First-principles data

Ni2SnGe in Pbcm
functional: r2SCAN
hull distance: 16 meV atom⁻¹
atomisation energy per atom: 4.33 eV per atom
DOS at the Fermi level: 0.49 per eV per atom
bare linear specific-heat coefficient γb: 4.60 mJ/(mol K²)
density: 8.44 g/cc
ΔEf with SOC: -0.219 eV per atom

Pt2PdSi in Fmmm
functional: PBEsol+DMFT
γel: 1.748 mJ/(mol K²)

Eu3U2O10 in C2/m
functional: r2SCAN
hull distance: 6 meV atom⁻¹
atomisation energy per atom: 6.50 eV per atom
DOS at the Fermi level: 0.73 per eV per atom
bare linear specific-heat coefficient γb: 25.8 mJ/(mol K²)
density: 9.21 g/cc
ΔEf with SOC: -3.483 eV per atom

EuBa in No. 129
functional: r2SCAN
hull distance: 22 meV atom⁻¹
atomisation energy per atom: 2.09 eV per atom
DOS at the Fermi level: 0.83 per eV per atom
bare linear specific-heat coefficient γb: 3.90 mJ/(mol K²)
density: 4.38 g/cc

Ba2Cd2As3 in C2/m
functional: r2SCAN+rVV10
Cv(50 K): 85.4 J/(mol K)
Cv(100 K): 139.3 J/(mol K)
Cv(200 K): 164.5 J/(mol K)
Cv(298 K): 170.1 J/(mol K)
Cv(600 K): 173.6 J/(mol K)
Cv(1000 K): 174.3 J/(mol K)

CaF2-type cobalt disilicide
functional: r2SCAN with the coupling to phonons
r2SCAN electronic specific heat coefficient γ, including any spin-orbit correction: 3.15 mJ/(mol K²)
lab value: Sommerfeld coefficient 3.69 mJ/(mol K²) (low-temperature specific heat)

ThCaK2Se4 in No. 10
functional: r2SCAN+rVV10
Cv(50 K): 80.0 J/(mol K)
Cv(100 K): 150.4 J/(mol K)
Cv(200 K): 184.8 J/(mol K)
Cv(298 K): 192.8 J/(mol K)
Cv(600 K): 197.6 J/(mol K)
Cv(1000 K): 199.2 J/(mol K)

ZnPd7 in No. 225
functional: PBEsol+DMFT
γel: 28.400 mJ/(mol K²)

GaPt7Ca2As3 in No. 119
functional: r2SCAN
hull distance: 31 meV atom⁻¹
atomisation energy per atom: 5.03 eV per atom
DOS at the Fermi level: 0.33 per eV per atom
bare linear specific-heat coefficient γb: 10.0 mJ/(mol K²)
density: 12.36 g/cc
ΔEf with SOC: -0.741 eV per atom

Ti2CN in No. 166
functional: r2SCAN, harmonic, at constant volume
constant-volume heat capacity at 298 K (r2SCAN, harmonic approximation): 70.4 J/(mol K)

GaFeMn in No. 62
functional: r2SCAN
hull distance: 13 meV atom⁻¹
atomisation energy per atom: 3.74 eV per atom
DOS at the Fermi level: 0.40 per eV per atom
bare linear specific-heat coefficient γb: 2.85 mJ/(mol K²)
density: 7.57 g/cc

Zn2OS in I-42d
functional: r2SCAN
Cv(50 K): 19.2 J/(mol K)
Cv(100 K): 43.6 J/(mol K)
Cv(200 K): 73.2 J/(mol K)
Cv(298 K): 85.6 J/(mol K)
Cv(600 K): 95.6 J/(mol K)
Cv(1000 K): 98.4 J/(mol K)

AgBaLiGeS4 in No. 82
functional: r2SCAN
S_vib(50 K): 38.4 J/(mol K)
S_vib(100 K): 98.4 J/(mol K)
S_vib(200 K): 196.0 J/(mol K)
S_vib(298 K): 265.6 J/(mol K)
S_vib(600 K): 397.6 J/(mol K)
S_vib(1000 K): 498.4 J/(mol K)

GeSi5C6 in No. 21
functional: PBEsol
lowest zone-centre optic mode frequency (negative when imaginary): 243.1 1/cm
directionally averaged linear coefficient of thermal expansion (CTE) at room temperature: 2.511 ppm/K
average Grüneisen parameter at room temperature: 0.734
CP(T = 300 K): 169.6 J/(mol K)
entropy at 298.15 K: 113.12 J/(mol K)

CuRh2Mg3Y3 in No. 189
functional: r2SCAN
hull distance: 4 meV atom⁻¹
atomisation energy per atom: 4.09 eV per atom
DOS at the Fermi level: 0.65 per eV per atom
bare linear specific-heat coefficient γb: 13.86 mJ/(mol K²)
density: 5.42 g/cc

RhAuS2 in No. 15
functional: r2SCAN
Cv(50 K): 24.8 J/(mol K)
Cv(100 K): 48.0 J/(mol K)
Cv(200 K): 77.2 J/(mol K)
Cv(298 K): 88.0 J/(mol K)
Cv(600 K): 96.8 J/(mol K)
Cv(1000 K): 98.8 J/(mol K)

beta-silver metavanadate (AgVO3) in No. 8
functional: a learned potential, harmonic, at constant volume, without any electrons' part, on a structure that the potential relaxed and DFT didn't
harmonic vibrational heat capacity at T = 298 K using a machine-learning force field (MLFF): 96.0 J/(mol K)

ZnBa3 in No. 62
functional: r2SCAN
hull distance: 31 meV atom⁻¹
atomisation energy per atom: 1.98 eV per atom
DOS at the Fermi level: 1.00 per eV per atom
bare linear specific-heat coefficient γb: 9.40 mJ/(mol K²)
density: 3.91 g/cc

AlGa3BSb5 in No. 44
functional: r2SCAN
lowest zone-centre optic mode frequency (negative when imaginary): 42.73 1/cm
directionally averaged linear coefficient of thermal expansion (CTE) at room temperature: 5.508 ppm/K
average Grüneisen parameter at room temperature: 0.697
CP(T = 300 K): 229.9 J/(mol K)
entropy at 298.15 K: 344.2 J/(mol K)

Ir4RhNb5 in No. 123
functional: r2SCAN
hull distance: 14 meV atom⁻¹
atomisation energy per atom: 7.17 eV per atom
DOS at the Fermi level: 0.77 per eV per atom
bare linear specific-heat coefficient γb: 18.2 mJ/(mol K²)
density: 14.05 g/cc
ΔEf with SOC: -0.559 eV per atom

MoCuAl2 in P4/mmm
functional: PBEsol+DMFT
γel: 8.472 mJ/(mol K²)

ZrFe2O5 in No. 63
functional: r2SCAN+U
Cv(50 K): 17.6 J/(mol K)
Cv(100 K): 58.4 J/(mol K)
Cv(200 K): 121.6 J/(mol K)
Cv(298 K): 153.6 J/(mol K)
Cv(600 K): 185.6 J/(mol K)
Cv(1000 K): 194.4 J/(mol K)

InPtRhHf(100) surface in No. 119, 4.2 Å thick film
functional: PBEsol+DMFT
γel: 4.168 mJ/(mol K²)

CoTi5Sb2 in No. 140
functional: r2SCAN
hull distance: 40 meV atom⁻¹
atomisation energy per atom: 4.63 eV per atom
DOS at the Fermi level: 0.94 per eV per atom
bare linear specific-heat coefficient γb: 17.84 mJ/(mol K²)
density: 6.50 g/cc
ΔEf with SOC: -0.474 eV per atom